We ran r2SCAN on cubic La6Pd13Zn4 [#229] and found that its σ_abs/V for a small spherical nanoparticle in water at λ = 400–700 nm is 17 μm²/μm³ and its σ_abs/V for a small spherical nanoparticle in water at λ = 700–1350 nm is 5.2 μm²/μm³.